Simulation summary

Formula, Symmetry, Case, Theory, Remark, Result, experiment
Ag2HgGeS4, Pc, electrons, HSE06+SOC, -, Seebeck coefficient at 900 K (doping 1e+18 per cm³) -415 μV/K; Seebeck coefficient at 900 K (doping 1e+19 per cm³) -225 μV/K; Seebeck coefficient at 900 K (doping 1e+20 per cm³) -82 μV/K, -
La3P2Te (10-10), #164, terminated by a half-occupied layer of LaTe over LaP, r²SCAN+rVV10, -, outer atoms move out from slab middle (Te) 0.16 Å; outer atoms move out from slab middle (La) -0.31 Å, -
C2P13, #166, -, PBEsol, without LO-TO splitting, top optical phonon 625 cm-1, -
MgMnS2, #160, -, r²SCAN and HSE06, -, strongest infrared line 346 cm-1; strongest infrared line's intensity 472 km/mol; total infrared intensity 1303 km/mol; highest polar longitudinal frequency 405 cm-1, -
BaNiGe2, Cmcm, -, r2SCAN, -, bulk modulus 68 GPa, -
Sc4CuGa3, R-3m, -, r2SCAN, -, energy of formation -0.56 eV/atom, -
C14H8AgN3O3, P-1, -, r²SCAN+rVV10, -, "electrons per atom (filled shells, Ag 4d) 9.8; band centre from the valence band top (filled shells, Ag 4d) -1.77 eV; electrons per atom (filled shells, C 2p) 2.7; band centre from the valence band top (filled shells, C 2p) -5.27 eV; electrons per atom (filled shells, O 2p) 4.5; band centre from the valence band top (filled shells, O 2p) -3.58 eV", -
Cu2Mg3NiY6, #65, -1% biaxial strain in the (010) plane, r²SCAN+rVV10, -, volume 23.6 Å³/atom, -
CaK2Se2, #164, -, revM06, -, calculated band gap 4.04 eV, -
Ni3Si, #221, -, r2SCAN, -, states at the Fermi level 0.51 per eV per atom, -
TaSe3(10-2)/LaCuO2(01-12) interface, -, -, r²SCAN+rVV10 with HSE06 band edges, this method failed a lab check: a barrier's change between two metals on one substrate, electron barrier 2.79 eV; hole barrier 1.03 eV, -
CaCl4Cs2, #139, -, PBE0, -, calculated band gap 7.09 eV, -
Au3Ge2, #2, -, r2SCAN, -, mean Bader basin volume (Au) 21.0 Å³; mean Bader basin volume (Ge) 15.9 Å³, -
C16H10ClCuN5O, #2, -, r²SCAN+rVV10 shifted to the HSE06 gap, -, refractive index at long wavelengths 2.02; electronic permittivity 4.10; refractive index at 589 nm 2.20; birefringence at long wavelengths 0.669; birefringence at 589 nm 0.927; onset of direct absorption at 1 per μm 2.56 eV, -
stannite-type Ag2FeS4Sn, -, -, r²SCAN and PBEsol+U, -, static permittivity 11.0, -
BeS2Zn, #26, -, r2SCAN, -, gap slope with pressure -13.6 meV/GPa; calculated gap slope with log volume 1.18 eV; hydrostatic bulk modulus 86.7 GPa, -
Ga3Ni5 (221), #65, terminated by NiGa over Ni3Ga, r2SCAN, -, outer atoms move out from slab middle (Ni) -0.14 Å; outer atoms move out from slab middle (Ga) 0.08 Å, -
LiP5, #33, -, HSE06+SOC, -, "undoped conductivity over relaxation time (a, 900 K) 3.8e-05 ×10¹⁸ per Ω m s; undoped conductivity over relaxation time (b, 900 K) 5.5e-05 ×10¹⁸ per Ω m s; undoped conductivity over relaxation time (c, 900 K) 7.5e-05 ×10¹⁸ per Ω m s", -
GaAlSbAs, Pmm2, -, r2SCAN, -, median energy of the optical transitions 3.946 eV, -
NiPt15Zn4, #123, -, r2SCAN, -, mean Bader charge (Ni) 0.56 e; mean Bader charge (Pt) -0.25 e; mean Bader charge (Zn) 0.81 e, -
Ni(111)/rhombohedral Ga2O3(0001) interface, -, -, r²SCAN+rVV10 with HSE06 band edges, this method failed a lab check: a barrier's change between two metals on one substrate, electron barrier 1.62 eV; hole barrier 3.01 eV, "Ni on Ga2O3 (β): Schottky barrier for electrons 1.07 eV (film, (-201) face, 298 K, Ni/Au contact on epitaxial layer, ideality factor 1.3, current-voltage)"
Al2Tb3, #136, -, r2SCAN, -, bulk modulus 61 GPa, -
LaCeH2Cl4, P-6m2, -, r²SCAN+rVV10, -, mean Bader basin volume (La) 19.5 Å³; mean Bader basin volume (Ce) 19.0 Å³; mean Bader basin volume (H) 8.0 Å³; mean Bader basin volume (Cl) 30.7 Å³, -
Sr6I7Br5, Amm2, -, r²SCAN+rVV10, -, energy above hull 77 meV/atom; cohesive energy 3.72 eV/atom; density 3.83 g/cm³; formation energy with spin-orbit coupling -2.079 eV/atom, -